antiperovskite Ho$_{3}$InN by DFT-r2SCAN → plasma energy ħω_p 3.31 eV, Fermi velocity v$_{F}$ (rms) 5.02 ×10⁵ m/s, interconnect figure of merit ρλ 22.5 ×10⁻¹⁶ Ω m²
GaHoPd (Pnma, No. 62) by DFT-r2SCAN → plasma energy ħω_p 4.00 eV, Fermi velocity v$_{F}$ (rms) 4.81 ×10⁵ m/s, interconnect figure of merit ρλ 15.4 ×10⁻¹⁶ Ω m², ħω_p,min 3.22 eV, Drude plasma energy (maximum over directions) 4.37 eV, figure of merit ρλ along the optimal transport axis 12.8 ×10⁻¹⁶ Ω m²
CPd$_{2}$Y$_{6}$ (P2$_{1}$/c, No. 14) by DFT-r2SCAN → plasma energy ħω_p 1.63 eV, Fermi velocity v$_{F}$ (rms) 1.60 ×10⁵ m/s, interconnect figure of merit ρλ 32.5 ×10⁻¹⁶ Ω m², ħω_p,min 1.43 eV, Drude plasma energy (maximum over directions) 1.83 eV, figure of merit ρλ along the optimal transport axis 25.2 ×10⁻¹⁶ Ω m²
Ti6TaIn5 (Cmmm) by DFT-r2SCAN → plasma energy ħω_p 1.99 eV, Fermi velocity v$_{F}$ (rms) 2.40 ×10⁵ m/s, interconnect figure of merit ρλ 34.7 ×10⁻¹⁶ Ω m², ħω_p,min 1.27 eV, Drude plasma energy (maximum over directions) 2.47 eV, figure of merit ρλ along the optimal transport axis 22.9 ×10⁻¹⁶ Ω m²
AgRh$_{5}$Sc$_{6}$ (Immm, No. 71) by DFT-r2SCAN → plasma energy ħω_p 4.23 eV, Fermi velocity v$_{F}$ (rms) 4.83 ×10⁵ m/s, interconnect figure of merit ρλ 14.2 ×10⁻¹⁶ Ω m², ħω_p,min 3.30 eV, Drude plasma energy (maximum over directions) 4.66 eV, figure of merit ρλ along the optimal transport axis 12.4 ×10⁻¹⁶ Ω m²
Ag$_{6}$CaGa$_{6}$ (Immm, No. 71) by DFT-r2SCAN → plasma energy ħω_p 5.30 eV, Fermi velocity v$_{F}$ (rms) 8.18 ×10⁵ m/s, interconnect figure of merit ρλ 15.4 ×10⁻¹⁶ Ω m², ħω_p,min 5.02 eV, Drude plasma energy (maximum over directions) 5.71 eV, figure of merit ρλ along the optimal transport axis 13.5 ×10⁻¹⁶ Ω m²
Au$_{10}$Ca$_{4}$In$_{3}$ (Cmce, No. 64) by DFT-r2SCAN → plasma energy ħω_p 3.12 eV, Fermi velocity v$_{F}$ (rms) 5.21 ×10⁵ m/s, interconnect figure of merit ρλ 28.6 ×10⁻¹⁶ Ω m², ħω_p,min 3.00 eV, Drude plasma energy (maximum over directions) 3.28 eV, figure of merit ρλ along the optimal transport axis 26.1 ×10⁻¹⁶ Ω m²
AlCTaTi (P6$_{3}$mc, No. 186) by DFT-r2SCAN → plasma energy ħω_p 3.82 eV, Fermi velocity v$_{F}$ (rms) 5.08 ×10⁵ m/s, interconnect figure of merit ρλ 17.9 ×10⁻¹⁶ Ω m², ħω_p,min 3.69 eV, Drude plasma energy (maximum over directions) 3.89 eV, figure of merit ρλ along the optimal transport axis 16.6 ×10⁻¹⁶ Ω m²
CoHf$_{2}$Si$_{2}$ (C2/m, No. 12) by DFT-r2SCAN → plasma energy ħω_p 1.59 eV, Fermi velocity v$_{F}$ (rms) 2.28 ×10⁵ m/s, interconnect figure of merit ρλ 49.4 ×10⁻¹⁶ Ω m², ħω_p,min 1.36 eV, Drude plasma energy (maximum over directions) 1.88 eV, figure of merit ρλ along the optimal transport axis 38.2 ×10⁻¹⁶ Ω m²
K$_{3}$NpS$_{6}$Tl$_{2}$ (C2/m, No. 12) by r2SCAN+rVV10 → plasma energy ħω_p 1.81 eV, Fermi velocity v$_{F}$ (rms) 2.78 ×10⁵ m/s, interconnect figure of merit ρλ 44.0 ×10⁻¹⁶ Ω m², ħω_p,min 0.24 eV, Drude plasma energy (maximum over directions) 2.28 eV, figure of merit ρλ along the optimal transport axis 28.1 ×10⁻¹⁶ Ω m²
LaRhSi$_{2}$Zn (I$\bar{4}$m2, No. 119) by DFT-r2SCAN → plasma energy ħω_p 4.04 eV, Fermi velocity v$_{F}$ (rms) 5.06 ×10⁵ m/s, interconnect figure of merit ρλ 15.9 ×10⁻¹⁶ Ω m², ħω_p,min 3.74 eV, Drude plasma energy (maximum over directions) 4.58 eV, figure of merit ρλ along the optimal transport axis 12.2 ×10⁻¹⁶ Ω m²
Y3NiIn5 (P-62m) by DFT-r2SCAN → plasma energy ħω_p 2.57 eV, Fermi velocity v$_{F}$ (rms) 4.60 ×10⁵ m/s, interconnect figure of merit ρλ 36.1 ×10⁻¹⁶ Ω m², ħω_p,min 2.00 eV, Drude plasma energy (maximum over directions) 2.82 eV, figure of merit ρλ along the optimal transport axis 31.7 ×10⁻¹⁶ Ω m²
C$_{3}$In$_{2}$N$_{3}$Zr$_{8}$ (P$\bar{3}$m1, No. 164) by DFT-r2SCAN → plasma energy ħω_p 2.59 eV, Fermi velocity v$_{F}$ (rms) 4.16 ×10⁵ m/s, interconnect figure of merit ρλ 31.5 ×10⁻¹⁶ Ω m², ħω_p,min 1.68 eV, Drude plasma energy (maximum over directions) 2.95 eV, figure of merit ρλ along the optimal transport axis 24.9 ×10⁻¹⁶ Ω m²
In$_{3}$Mg$_{2}$Sc (P$\bar{1}$, No. 2) by DFT-r2SCAN → plasma energy ħω_p 4.28 eV, Fermi velocity v$_{F}$ (rms) 5.73 ×10⁵ m/s, interconnect figure of merit ρλ 16.6 ×10⁻¹⁶ Ω m², ħω_p,min 3.58 eV, Drude plasma energy (maximum over directions) 4.84 eV, figure of merit ρλ along the optimal transport axis 13.4 ×10⁻¹⁶ Ω m²
AmCu$_{3}$S$_{3}$ (P$\bar{3}$1m, No. 162) by DFT-r2SCAN → plasma energy ħω_p 1.81 eV, Fermi velocity v$_{F}$ (rms) 2.14 ×10⁵ m/s, interconnect figure of merit ρλ 34.6 ×10⁻¹⁶ Ω m², ħω_p,min 1.74 eV, Drude plasma energy (maximum over directions) 1.94 eV, figure of merit ρλ along the optimal transport axis 29.6 ×10⁻¹⁶ Ω m²
Ca12PdZn6 (Im-3) by DFT-r2SCAN → plasma energy ħω_p 2.43 eV, Fermi velocity v$_{F}$ (rms) 2.79 ×10⁵ m/s, interconnect figure of merit ρλ 26.0 ×10⁻¹⁶ Ω m²